Simulation summary

## CuRh2Nb in P4/mmm, tetragonal, fixed ZrRh2Cu cell
r2SCAN results
mean nearest-neighbor separation: 2.716 Å
mean Nb-site bond distance (CN = 12): 2.758 Å

## PtO2 (platinum dioxide) in P-3m1, trigonal, fixed NiO2 cell
HSE06+D3 results
mean nearest-neighbor separation: 1.969 Å
mean Pt-site bond distance (CN = 6): 1.969 Å

## BNbO4 in I-4, on the lattice of BVO4
HSE06 results
mean nearest-neighbor separation: 1.515 Å
mean Nb-site bond distance (CN = 4): 1.824 Å

## Ga4AgCa in C2/m, monoclinic, (110) surface, 5.1 Å thick film
r2SCAN results
mean nearest-neighbor separation: 2.632 Å
geometric slab thickness excluding atomic radii: 3.705 Å
shortest nearest-neighbor distance: 2.509 Å

## Sn3Pt2Sc3 in P-62m, hexagonal, (10-10) surface, 12.8 Å thick film
r2SCAN results
mean nearest-neighbor separation: 2.771 Å
geometric slab thickness excluding atomic radii: 11.18 Å
shortest nearest-neighbor distance: 2.698 Å

## VTiZrS6 in Cm, monoclinic, fixed ZrTiSnS6 cell
r2SCAN+D3(BJ) results
mean nearest-neighbor separation: 2.407 Å
mean V-site bond distance (CN = 6): 2.427 Å

## K2TaCl6 (potassium hexachlorotantalate(IV)) in Fm-3m, cubic, (110) biaxial strain, ε_∥ = +1%, ε_⊥ = 0
r2SCAN results
mean nearest-neighbor separation: 2.646 Å
smallest first-neighbour distance of potassium: 3.491 Å
d_max from K to its first coordination shell: 3.526 Å

## HgSnSe in P21/m, on the lattice of HgGeSe
PBEsol results
mean nearest-neighbor separation: 2.797 Å
mean Sn-site bond distance (CN = 6): 2.835 Å

## ZrHfSr2F12 in C222, orthorhombic, fixed Ba2HfZrF12 cell
HSE06 results
mean nearest-neighbor separation: 2.153 Å
mean Sr-site bond distance (CN = 10): 2.758 Å

## CdCO3 (cadmium carbonate) in R-3c, rhombohedral, fixed ZnCO3 cell
PBEsol results
mean nearest-neighbor separation: 1.437 Å
mean Cd-site bond distance (CN = 6): 2.118 Å

## Al3In2Sb5 in Imm2, orthorhombic, (100) surface, 8.9 Å thick film
HSE06 results
mean nearest-neighbor separation: 2.690 Å
geometric slab thickness excluding atomic radii: 7.487 Å
shortest nearest-neighbor distance: 2.646 Å